- K2MgNpSe4 (P2/m): r2SCAN+rVV10 unit cell volume (Z = 1) 220.8 Å³
- K2Si4S9 (P1): r2SCAN meta-GGA unit cell volume 358.1 Å³, number of atoms in the cell 15
- Ba2HfTaO6 (Fm-3m): r2SCAN meta-GGA unit cell volume 564.8 Å³, number of atoms in the cell 40
- Sr2IrZnC (P4/mmm): DFT-LDA unit cell volume (Z = 1) 105.4 Å³
- RbCu2VS4 (Ama2): vdW-DF2 unit cell volume 794.6 Å³, number of atoms in the cell 32
- Ni2Ga2Al (P-3m1): r2SCAN meta-GGA unit cell volume (5 atoms) 67.51 Å³
- IrGaGe2 (Cmcm): r2SCAN meta-GGA unit cell volume 264.2 Å³, number of formula units Z 4, volume per atom 16.51 Å³
- ErZrBi (P4/nmm): GGA-PBEsol unit cell volume 158.4 Å³, number of atoms in the cell 6
- ScYGa2N4 (R3m): GGA-PBE unit cell volume (hexagonal axes, Z = 3) 274.5 Å³, volume per atom 11.44 Å³
- SrPdCoAl5 (Imm2): GGA-PBEsol unit cell volume (16 atoms) 286.4 Å³
- Sr3MgO4 (Pm-3m): GGA-PBEsol unit cell volume (8 atoms) 123.2 Å³, volume per atom 15.41 Å³
- HgBiS2 (P3m1): GGA-PBEsol unit cell volume 109.6 Å³, number of atoms in the cell 4
- MnAg3 (Pm-3m): revTPSS (remark: not the ground state) unit cell volume 65.77 Å³, number of formula units Z 1
- HoMnBO4 (Pmc21): PBE+U unit cell volume 343.0 Å³, number of formula units Z 4
- Mg4Nb2WO12 (R-3): r2SCAN meta-GGA unit cell volume (hexagonal axes, 57 atoms) 605.3 Å³
- SrMnZrN3 (P21/m): r2SCAN meta-GGA unit cell volume (Z = 2) 185.0 Å³, volume per atom 15.42 Å³
- VNbN2 (Cmc21): GGA-PBEsol unit cell volume (16 atoms) 153.3 Å³, volume per atom 9.581 Å³
- ScVB4 (Immm): r2SCAN meta-GGA unit cell volume (Z = 2) 105.2 Å³
- SnZr2Se3Te3 (Cm): r2SCAN+rVV10 unit cell volume 524.7 Å³, number of atoms in the cell 18
- LiNiRuF6 (P312): r2SCAN+rVV10 unit cell volume 94.41 Å³, number of formula units Z 1, volume per atom 10.49 Å³
- HfTiN (Pmn21): PET-OMAD-S (machine-learned potential) unit cell volume 80.97 Å³, number of formula units Z 2
- Zn2SSe (Cm): GGA-PBEsol unit cell volume (24 atoms) 499.1 Å³
- Ba3CaF4Cl4 (I4mm): WC unit cell volume 517.5 Å³, number of formula units Z 2
- Sr5Ca3Si4 (Pm): r2SCAN meta-GGA unit cell volume 372.0 Å³, number of atoms in the cell 12